When rock-salt NbN is calculated with r2SCAN, the cell volume is 85.56 Å³ and the number of atoms in the cell is 8.